Calculated properties

| Formula | Space group | Case | Method | Remark | Result |
|---|---|---|---|---|---|
| TbFe6Ge6 (terbium iron germanide) | No. 63 | - | DFT-r2SCAN | - | maximum sphere-projected spin moment m_s without 4f moments 2.56 μB; ΔE (lowest non-altermagnetic order minus lowest altermagnetic order) -74 meV per magnetic atom |
| Y4TiO4Se4 | No. 12 | free carriers (electrons) | r2SCAN+SOC | The undoped crystal's own electrons and holes change the coefficient by 10 μV/K or more up to 10¹⁸ per cm³ at 600 K and up to 10¹⁹ at 900 K, and the second set's often at heavier doping and lower temperature too. Those values hang on the gap, and on giving electrons and holes the same relaxation time. r2SCAN usually makes a gap too narrow. HSE06 gives these bands a gap of 1.18 eV | Seebeck coefficient at 900 K and a carrier concentration of 1e+18 cm⁻³ -168 uV/K; Seebeck coefficient at 900 K and a carrier concentration of 1e+19 cm⁻³ -295 uV/K; Seebeck coefficient at 900 K and a carrier concentration of 1e+20 cm⁻³ -248 uV/K; Seebeck coefficient at 900 K and a carrier concentration of 1e+21 cm⁻³ -40 uV/K |
| Cu2ZnBSe3Cl | No. 31 | - | DFT-HSE06 | - | ΔE_f -0.44 eV/atom |
| La2MgSnO6 (lanthanum magnesium tin oxide) | No. 14 | - | DFT-r2SCAN | - | average volume per atom 13.0 A^3/atom |
| PuOs2Si2 (plutonium osmium silicide) | No. 139 | - | DFT-r2SCAN | - | density 13.3 g/cm^3 |
| Sr3Ir2O7 (strontium iridium oxide) | No. 13 | V_O^{0} defect | DFT-r2SCAN | - | net magnetic moment of the vacancy supercell relative to the pristine supercell 0.00 μB |
| intermetallic MgAu5Ag2 | No. 139 | ε_biax = -0.75% in the (100) plane | DFT-r2SCAN | - | length of lattice vector c 16.57 Å; density 14.73 g/cm^3; average nearest-neighbor distance 2.878 Å; minimum first-shell distance around Ag 2.887 Å; d_max from Ag to its first coordination shell 2.962 Å; (100) out-of-plane strain 1.156 % |
| LaCoNiP2 | I-4m2 | - | DFT-HSE06 | - | computed bandgap 0.00 eV |
| ordered Ga0.5Al0.5Sb | No. 122 | H_i defect | DFT-HSE06 | - | charge-state transition level (+/-) referenced to the VBM 0.55 eV; charge-state transition level (+/-) under the CBM 0.86 eV |
| GaAlB2Sb4 | No. 25 | +3% (001) biaxial strain, out-of-plane dimension fixed | DFT-r2SCAN | without LO-TO splitting | highest Γ-point phonon frequency 487 1/cm |
| C19H16ClNO2 | No. 2 | - | r2SCAN+SOC | - | SOC-induced valence-band spin splitting 0.00 meV; valence-band spin-splitting strength α_v 0.00 eV Å; conduction-band spin splitting 0.00 meV; coefficient α of the linear-in-k spin splitting in the conduction band 0.00 eV Å |
| alpha-caesium lead triiodide | No. 221 | - | r2SCAN+rVV10 shifted to the HSE06 gap | - | α at 589 nm (direct transitions only) 4.0 per μm; ideal solar cell efficiency for a 0.5 μm thick absorber with direct absorption only 25.9 % |
| Mn3FeP4 | Pm | - | DFT-r2SCAN | - | ρλ along the worst axis 65.4 ×10⁻¹⁶ Ω m² |
| KNaLaNbO5 | No. 129 | H_i defect, defect formation energy minimized over growth conditions | r2SCAN with HSE06 band edges | - | formation energy (charge +1, Fermi level at VBM) -1.93 eV; formation energy (charge -1, Fermi level at VBM) 4.69 eV |
| spinel trisilicon tetranitride | - | P_N defect | DFT-HSE06 | further charges may be stable | charge-state transition level (4+/+) referenced to the VBM 1.19 eV; charge-state transition level (4+/+) under the CBM 3.56 eV; charge-state transition level (+/0) referenced to the VBM 1.59 eV; charge-state transition level (+/0) under the CBM 3.17 eV; charge-state transition level (0/-) referenced to the VBM 4.44 eV; charge-state transition level (0/-) under the CBM 0.31 eV |
| LiLu2TaO6 | P21/c | - | MACE-MPA-0 (machine-learned potential) | - | lowest q = 0 optical phonon frequency ν_opt (minus sign if imaginary) 49.35 1/cm |